Computed values

orthorhombic MgZn2CrN4 [Pmn21], T/K = 600 by r2SCAN meta-GGA -> κL along a in a single 100 nm grain 6.3 W/m·K, intragrain lattice thermal conductivity along b for a grain size of 100 nm 5.0 W/m·K, κL along c in a single 100 nm grain 5.7 W/m·K
rhombohedral SrLaAsSe [R3m], T/K = 300 by r2SCAN+rVV10 -> κL along a in a single 100 nm grain 6.7 W/m·K, intragrain lattice thermal conductivity along b for a grain size of 100 nm 6.7 W/m·K, κL along c in a single 100 nm grain 4.6 W/m·K
scheelite-type potassium metaperiodate, T/K = 300 by r2SCAN meta-GGA -> κL along a in a single 100 nm grain 1.1 W/m·K, intragrain lattice thermal conductivity along b for a grain size of 100 nm 1.1 W/m·K, κL along c in a single 100 nm grain 1.1 W/m·K
monoclinic Nd3Si2S8I [C2/c], T/K = 300 by r2SCAN meta-GGA -> κL along a in a single 100 nm grain 0.72 W/m·K, intragrain lattice thermal conductivity along b for a grain size of 100 nm 0.79 W/m·K, κL along c in a single 100 nm grain 0.89 W/m·K
monoclinic scandium sesquiselenide [C2/m], T/K = 300 by r2SCAN meta-GGA -> κL along a in a single 100 nm grain 3.2 W/m·K, intragrain lattice thermal conductivity along b for a grain size of 100 nm 3.0 W/m·K, κL along c in a single 100 nm grain 2.4 W/m·K
rhombohedral MgNi3F8 [R-3m], T/K = 600 by r2SCAN+U+rVV10 -> κL along a in a single 100 nm grain 7.1 W/m·K, intragrain lattice thermal conductivity along b for a grain size of 100 nm 7.1 W/m·K, κL along c in a single 100 nm grain 1.5 W/m·K
tetragonal neodymium oxytelluride [I4/mmm], T/K = 600 by r2SCAN meta-GGA -> κL along a in a single 100 nm grain 3.6 W/m·K, intragrain lattice thermal conductivity along b for a grain size of 100 nm 3.6 W/m·K, κL along c in a single 100 nm grain 1.1 W/m·K
orthorhombic SrAl2Se2S2 [Cccm], T/K = 600 by r2SCAN+rVV10 -> κL along a in a single 100 nm grain 1.7 W/m·K, intragrain lattice thermal conductivity along b for a grain size of 100 nm 0.98 W/m·K, κL along c in a single 100 nm grain 0.77 W/m·K
kotoite-type trimagnesium diborate, T/K = 600 by r2SCAN meta-GGA -> κL along a in a single 100 nm grain 5.7 W/m·K, intragrain lattice thermal conductivity along b for a grain size of 100 nm 5.3 W/m·K, κL along c in a single 100 nm grain 4.2 W/m·K
rhombohedral Ho6WO12 [R-3], T/K = 300 by r2SCAN meta-GGA -> κL along a in a single 100 nm grain 2.6 W/m·K, intragrain lattice thermal conductivity along b for a grain size of 100 nm 2.6 W/m·K, κL along c in a single 100 nm grain 3.4 W/m·K
Sr2MnSn2O8 [C2/m], at 300 K by r2SCAN+U -> κL along a in a single 100 nm grain 4.0 W/m·K, intragrain lattice thermal conductivity along b for a grain size of 100 nm 6.3 W/m·K, κL along c in a single 100 nm grain 5.3 W/m·K
KIn(TeO3)2 [Pnma], at 300 K by r2SCAN meta-GGA -> κL along a in a single 100 nm grain 1.0 W/m·K, intragrain lattice thermal conductivity along b for a grain size of 100 nm 2.0 W/m·K, κL along c in a single 100 nm grain 0.81 W/m·K
KCdAs [P4/nmm], at 300 K by r2SCAN+rVV10 -> κL along a in a single 100 nm grain 1.8 W/m·K, intragrain lattice thermal conductivity along b for a grain size of 100 nm 1.8 W/m·K, κL along c in a single 100 nm grain 0.83 W/m·K
Ba2MgBi2 [Cmc21], at 600 K by r2SCAN+rVV10 -> κL along a in a single 100 nm grain 0.83 W/m·K, intragrain lattice thermal conductivity along b for a grain size of 100 nm 0.44 W/m·K, κL along c in a single 100 nm grain 0.55 W/m·K
triclinic Ba2Fe3O8 [P-1], T/K = 600 by r2SCAN+U -> κL along a in a single 100 nm grain 1.9 W/m·K, intragrain lattice thermal conductivity along b for a grain size of 100 nm 1.9 W/m·K, κL along c in a single 100 nm grain 1.3 W/m·K
SrMn2F6 [P-31m], at 300 K by r2SCAN+U -> κL along a in a single 100 nm grain 2.6 W/m·K, intragrain lattice thermal conductivity along b for a grain size of 100 nm 2.6 W/m·K, κL along c in a single 100 nm grain 2.1 W/m·K
rhombohedral In6IrO12 [R-3], T/K = 600 by r2SCAN meta-GGA -> κL along a in a single 100 nm grain 1.6 W/m·K, intragrain lattice thermal conductivity along b for a grain size of 100 nm 1.6 W/m·K, κL along c in a single 100 nm grain 2.1 W/m·K
monoclinic LiInSi2O6 [C2/c], T/K = 600 by r2SCAN meta-GGA -> κL along a in a single 100 nm grain 2.6 W/m·K, intragrain lattice thermal conductivity along b for a grain size of 100 nm 2.5 W/m·K, κL along c in a single 100 nm grain 5.0 W/m·K
rhombohedral TlGdSe2 [R-3m], T/K = 300 by r2SCAN+rVV10 -> κL along a in a single 100 nm grain 1.4 W/m·K, intragrain lattice thermal conductivity along b for a grain size of 100 nm 1.4 W/m·K, κL along c in a single 100 nm grain 0.81 W/m·K
Ca2SnI6 [P-31m], at 300 K by r2SCAN+rVV10 -> κL along a in a single 100 nm grain 1.0 W/m·K, intragrain lattice thermal conductivity along b for a grain size of 100 nm 1.0 W/m·K, κL along c in a single 100 nm grain 0.35 W/m·K
monoclinic La2O(CN2)2 [C2/c], T/K = 600 by r2SCAN meta-GGA -> κL along a in a single 100 nm grain 1.6 W/m·K, intragrain lattice thermal conductivity along b for a grain size of 100 nm 1.6 W/m·K, κL along c in a single 100 nm grain 1.6 W/m·K
monoclinic Gd3(BO3)2F3 [C2/c], T/K = 300 by r2SCAN meta-GGA -> κL along a in a single 100 nm grain 1.6 W/m·K, intragrain lattice thermal conductivity along b for a grain size of 100 nm 1.5 W/m·K, κL along c in a single 100 nm grain 1.8 W/m·K
orthorhombic Cu3NbTe2S2 [Cmm2], T/K = 300 by r2SCAN meta-GGA -> κL along a in a single 100 nm grain 3.0 W/m·K, intragrain lattice thermal conductivity along b for a grain size of 100 nm 3.0 W/m·K, κL along c in a single 100 nm grain 2.6 W/m·K
double perovskite La2MnTiO6, T/K = 300 by r2SCAN+U -> κL along a in a single 100 nm grain 2.5 W/m·K, intragrain lattice thermal conductivity along b for a grain size of 100 nm 2.1 W/m·K, κL along c in a single 100 nm grain 2.6 W/m·K
ScVO4 [Cmcm], at 300 K by r2SCAN meta-GGA -> κL along a in a single 100 nm grain 8.7 W/m·K, intragrain lattice thermal conductivity along b for a grain size of 100 nm 4.6 W/m·K, κL along c in a single 100 nm grain 7.6 W/m·K
rhombohedral Rb3Ag3P2 [R-3m], T/K = 300 by r2SCAN+rVV10 -> κL along a in a single 100 nm grain 0.81 W/m·K, intragrain lattice thermal conductivity along b for a grain size of 100 nm 0.81 W/m·K, κL along c in a single 100 nm grain 0.70 W/m·K
Ca2PbSi3O9 [P-1], at 300 K by r2SCAN meta-GGA -> κL along a in a single 100 nm grain 1.6 W/m·K, intragrain lattice thermal conductivity along b for a grain size of 100 nm 1.5 W/m·K, κL along c in a single 100 nm grain 1.2 W/m·K
monoclinic Mg2HfO4 [C2/m], T/K = 300 by r2SCAN meta-GGA -> κL along a in a single 100 nm grain 4.3 W/m·K, intragrain lattice thermal conductivity along b for a grain size of 100 nm 10 W/m·K, κL along c in a single 100 nm grain 5.1 W/m·K
tetragonal Ag2Cu2TiS4 [I-42m], T/K = 300 by r2SCAN meta-GGA -> κL along a in a single 100 nm grain 0.67 W/m·K, intragrain lattice thermal conductivity along b for a grain size of 100 nm 0.67 W/m·K, κL along c in a single 100 nm grain 0.34 W/m·K
tetragonal CrTiWO6 [P42nm], T/K = 300 by r2SCAN+U -> κL along a in a single 100 nm grain 5.8 W/m·K, intragrain lattice thermal conductivity along b for a grain size of 100 nm 5.8 W/m·K, κL along c in a single 100 nm grain 5.2 W/m·K
rhombohedral Ba3LaIrO6 [R-3c], T/K = 300 by r2SCAN meta-GGA -> κL along a in a single 100 nm grain 2.6 W/m·K, intragrain lattice thermal conductivity along b for a grain size of 100 nm 2.6 W/m·K, κL along c in a single 100 nm grain 3.9 W/m·K
monoclinic SrNiP2O7 [P21/c], T/K = 300 by r2SCAN+U -> κL along a in a single 100 nm grain 2.1 W/m·K, intragrain lattice thermal conductivity along b for a grain size of 100 nm 2.1 W/m·K, κL along c in a single 100 nm grain 1.9 W/m·K